First-principles data

## monoclinic V6Al2Sn (C2/m)
DFT (r2SCAN) results
C44: 87.0 GPa
C55: 61.9 GPa
C66: 97.9 GPa
C15: 6.7 GPa
C25: -1.0 GPa
C35: 8.2 GPa